Calculated properties

Within HSE with exact exchange tuned to Koopmans' condition for each design, a hole carrier in the corundum phase of Ga2O3 with applied lattice strains of +1% and +1% is found to have a polaron self-trapping energy of 0.723 eV, a migration barrier of 0.107 eV, an optical detrapping energy of 2.32 eV and an energy remaining after the hole is removed of 0.000 eV.

Within PBEsol with a tuned U, a hole in corundum In2O3 at strains of −1% and +1% is found to have a polaron self-trapping energy of 0.149 eV, a migration barrier of 0.308 eV and an optical detrapping energy of 1.37 eV.